DFT results

crystal  space group  functional  hole Fröhlich polaron binding energy [meV]  electron Fröhlich polaron binding energy [meV]
2H-SiC  #186  r2SCAN  69  40